DFT results

When LaCoSi2 in R-3m is calculated with r2SCAN, the K<sub>0</sub> is 122 GPa.

We ran r2SCAN on TeSeO4 in Ima2 and found that its K<sub>0</sub> is 35 GPa.

When Sn<sub>4</sub>Zn<sub>3</sub>ScSr<sub>2</sub> in P-4m2 is calculated with r2SCAN, the K<sub>0</sub> is 52 GPa.

When AuAg<sub>2</sub>PdBa<sub>8</sub> in P2/m is calculated with r2SCAN, the K<sub>0</sub> is 15 GPa.